{"compound": "Ga in place of Ge at the interface of NiGe(212) on Ge(001)", "system": "0.78×10¹⁴ per cm²", "method": "DFT-r2SCAN", "remark": "the contact is strongly strained; an idealized interface; this method failed its lab check", "segregation energy relative to bulk germanium [eV]": -0.49, "E(solute at interface) − E(solute in bulk NiGe) [eV]": -0.18}
{"compound": "LiTl2InF6", "space_group": "Fm-3m, #225", "method": "DFT-r2SCAN", "electron effective mass [mₑ]": 0.59}
{"compound": "8H-ZnS", "system": "S on the Zn site, growth environment in which the defect forms most readily, lattice site 2b (1/3, 2/3, 0.75)", "method": "r2SCAN with HSE06 band edges", "formation energy in the +2 charge state with the Fermi level at the valence band maximum [eV]": 1.31, "formation energy in the +1 charge state with the Fermi level at the valence band maximum [eV]": 1.62, "formation energy in the 0 charge state with the Fermi level at the valence band maximum [eV]": 2.37, "formation energy in the -1 charge state with the Fermi level at the valence band maximum [eV]": 4.36, "formation energy in the -2 charge state with the Fermi level at the valence band maximum [eV]": 6.51}
{"compound": "TiMo2", "space_group": "P-3m1, #164", "system": "(10-11) surface, thickness t = 8.9 Å", "method": "DFT-PBEsol", "density of states within about 0.2 eV of the Fermi energy [states/eV per atom]": 1.221}